Simulation summary

Q: What does r²SCAN give for monoclinic lutetium metaphosphate (space group Cc) (calculated at 300 K)?
A: The constant-volume volumetric heat capacity ρc_v is 1.84 MJ/(m³ K).

Task: estimate the HSE06 with spin–orbit coupling result for hole transport in trigonal Y2CF2 (space group P-3m1).
Answer: S (900 K, doping 1e+18 cm⁻³) 858 μV/K, S (900 K, doping 1e+19 cm⁻³) 659 μV/K, S (900 K, doping 1e+20 cm⁻³) 461 μV/K and S (900 K, doping 1e+21 cm⁻³) 266 μV/K

Q: What does r2SCAN with HSE06 band edges give for As-site Ge in tetragonal arsenic pentoxide (4a site at x = 0.1, y = 0.1, z = 0, in equilibrium with the competing phases the host would decompose into)?
A: The formation energy for EF in the middle of the band gap is 1.47 eV.

Q: What does HISS give for a (10-10)-oriented surface of hexagonal Y6AlTe2 (space group P-62m) (7.1 Å slab)?
A: The computed band gap is 0.00 eV.

Q: What does r²SCAN give for orthorhombic Ca2CoRh2Ir2B4 (space group Fmmm)?
A: The N(EF) with SOC is 0.35 per eV per atom and the SOC-corrected cohesive energy is 5.79 eV/atom.

Q: What does r2SCAN+rVV10 give for ZrSi(001) deposited on AlN(11-20), fit 2 (remark: this method failed a lab check: work of separation)?
A: The work of separation (WoS) is 1.74 J/m².

Task: estimate the r2SCAN+D4 result for 2H-VTe2 (space group P63/mmc).
Answer: magnetic moment per atom 0.00 Bohr magnetons per atom

Task: estimate the r²SCAN result for tetragonal ScTi2In4 (space group I4/mmm).
Answer: plasma frequency ωp 2.58 eV, rms electron group velocity at EF 3.13 ×10⁵ m/s, ρλ 24.5 ×10⁻¹⁶ Ω m², ħω_p,min 2.53 eV, maximum Drude plasma frequency 2.67 eV and ρλ product along the best axis 23.9 ×10⁻¹⁶ Ω m²

Q: What does r²SCAN give for tetragonal Zr2TiCu (space group P4/mmm)?
A: The ħω_p (intraband, unscreened) is 3.45 eV, the minimum Drude plasma frequency over polarization directions is 2.77 eV, the lowest plasmon energy ħω_pl is 15.43 eV, the plasmonic quality factor −ε1/ε2 at 633 nm is 0.62, the solar absorptance of an opaque sample is 35 % and the T_lum (film thickness 10 nm) is 25 %.

Task: estimate the r²SCAN result for tetragonal NiRh3Pt12 (space group P4/mmm).
Answer: Ni local moment 1.07 μB

Task: estimate the r2SCAN+rVV10 result for monoclinic Sr2ZnSbN (space group P2_1/m).
Answer: vibrational free energy at 50 K 32 meV atom⁻¹, vibrational free energy at 100 K 27 meV atom⁻¹, vibrational free energy at 200 K 6 meV atom⁻¹, vibrational free energy at 298 K -25 meV atom⁻¹, vibrational free energy at 600 K -164 meV atom⁻¹ and vibrational free energy at 1000 K -408 meV atom⁻¹

Q: What does r2SCAN, from the Fermi surface give for orthorhombic CaMg2Pd (space group Cmcm)?
A: The direction-averaged plasma frequency is 5.24 eV.